DFT results

r²SCAN gives La2InGe2 in P4/mbm a mean on site force constant (La) of 91 N/m, a mean on site force constant (In) of 44 N/m and a mean on site force constant (Ge) of 83 N/m.